PET-OMAD-S (machine-learned potential) run on Li₂Ga₅ (P4/mbm) finished: unit cell volume (14 atoms) = 225.1 Å³